| Crystal | Space group | System | Functional | Remark | Result |
|---|---|---|---|---|---|
| Cs2TaCl6 | Fm-3m | (331) surface, ending in 2 Cl over CsCl | r2SCAN+rVV10 | - | filled surface states above valence top 0.20 eV; tensile surface stress averaged over directions 0.2 N/m |
| P2S8Zn3 | P-4n2 | (100)-oriented surface, terminated by a half layer of P2S4, with 2 S beneath | r2SCAN | - | filled surface states above valence top 0.59 eV; empty surface states below conduction bottom 0.79 eV; tensile surface stress averaged over directions 0.4 N/m |
| BiCs3O3 | P213 | (100)-oriented surface, Cs2O-terminated, with O beneath | r2SCAN+rVV10 | - | filled surface states above valence top 0.22 eV; tensile surface stress averaged over directions 0.3 N/m |
| Mg4P6ON12 | I-43m | (110) surface, ending in half a plane of P over 2 N | r2SCAN | - | filled surface states above valence top 1.30 eV; empty surface states below conduction bottom 1.92 eV; tensile surface stress averaged over directions 5.1 N/m |
| AgAsO5Zr | C2/c | (100)-oriented surface, O-terminated, with O and AgZrOAs beneath | r2SCAN | - | filled surface states above valence top 0.25 eV; tensile surface stress averaged over directions 1.7 N/m |
| HoO4P | I41/amd | (110)-oriented surface, terminated by 2 O, with HoP beneath | r2SCAN | 4f levels left out | filled surface states above valence top 0.49 eV; empty surface states below conduction bottom 0.84 eV; tensile surface stress averaged over directions 2.1 N/m |
| BiLuO3 | Pnma | (100)-oriented surface, terminated by 2 O, with BiO, 2 Lu, BiO, 2 O, 2 O and BiO beneath | r2SCAN | - | filled surface states above valence top 0.30 eV; empty surface states below conduction bottom 0.35 eV; tensile surface stress averaged over directions 1.3 N/m |
| Ba2Bi2OSr2 | I4/mmm | (001)-oriented surface, Ba-terminated, with Bi beneath | r2SCAN+rVV10 | - | filled surface states above valence top 0.24 eV; tensile surface stress averaged over directions 0.4 N/m |
| CdSc2Se4 | Fd-3m | (110) surface, ending in half a plane of Sc over Se | r2SCAN+rVV10 | - | filled surface states above valence top 0.24 eV; tensile surface stress averaged over directions 0.0 N/m |
| double perovskite Ba2MnMoO6 | Fm-3m | (111) surface, ending in half a plane of Mn over BaO3 | r2SCAN+U | - | filled surface states above valence top 0.17 eV; empty surface states below conduction bottom 0.12 eV; tensile surface stress averaged over directions -0.1 N/m |
| β-AlNaO2 | - | (110)-oriented surface, NaO-terminated, with Na beneath | r2SCAN | - | filled surface states above valence top 1.48 eV; empty surface states below conduction bottom 0.30 eV; tensile surface stress averaged over directions 0.0 N/m |
| LaRhO3 | Pnma | (100) surface, ending in 2 O over La | r2SCAN | - | filled surface states above valence top 0.15 eV; empty surface states below conduction bottom 0.25 eV; tensile surface stress averaged over directions 0.9 N/m |
| C6H12Ga4O18P6 | P-1 | (011)-oriented surface, terminated by a half layer of O, with O, P, H, GaHO, a half layer of O and C beneath | r2SCAN+rVV10 | - | filled surface states above valence top 2.32 eV; empty surface states below conduction bottom 0.45 eV; tensile surface stress averaged over directions 0.6 N/m |
| ClErO3Se | Pnma | (001)-oriented surface, OCl-terminated, with Se beneath | r2SCAN | 4f levels left out | filled surface states above valence top 0.84 eV; tensile surface stress averaged over directions 0.7 N/m |
| CsOH·3H2O | P21/c | (10-1)-oriented surface, H-terminated, with CsH beneath | r2SCAN+rVV10 | - | filled surface states above valence top 0.38 eV; tensile surface stress averaged over directions 0.2 N/m |
| O3RbV | Pbcm | (120)-oriented surface, terminated by 2 O, with O beneath | r2SCAN | - | filled surface states above valence top 0.52 eV; tensile surface stress averaged over directions 0.2 N/m |